DFT results

PBE0 run on monoclinic HfO2 (P21/c), In on Hf's site next to interstitial Li (remark: some electrons of In_Hf–Li_i(-2) may be the host's own) finished: (0/2-) thermodynamic transition level above the valence band edge = 5.93 eV
HSE06 hybrid DFT run on melt-quenched amorphous Al2HfO5, F-on-O substitution (FO), site-averaged (remark: this method failed its lab check; a learned potential made the glass) finished: acceptor ionization energy (0/1-) = 4.63 eV, (0/1-) thermodynamic transition level below the conduction band edge = 1.10 eV
r2SCAN meta-GGA run on cubic scandium(III) oxide, N-on-O substitution neighboring a F-on-O substitution (NO–FO) finished: (3+/2+) thermodynamic transition level above the valence band edge = 0.85 eV, (2+/1+) thermodynamic transition level above the valence band edge = 0.77 eV, (1+/0) thermodynamic transition level above the valence band edge = 1.22 eV, acceptor ionization energy (0/1-) = 4.70 eV, (1-/2-) thermodynamic transition level above the valence band edge = 4.81 eV
HSE06 hybrid DFT run on Ba2YAlSe5 (P-1), F on Se's site, site 2i at 0.01 0.76 0.51 finished: (1+/0) thermodynamic transition level above the valence band edge = 2.48 eV, donor ionization energy (1+/0) = 0.05 eV